Simulation summary

According to PET-OMAD-S (machine-learned potential), Rb6Te2Se (Immm) has a compression modulus of 13 GPa.
According to DFT-r2SCAN, tetragonal Pr3Ta2N6 (I4/mmm) has a ρ of 8.81 g/cc, an E_compound − E_competing phases of -95 meV atom⁻¹ and a D(EF) of 0.15 per eV per atom.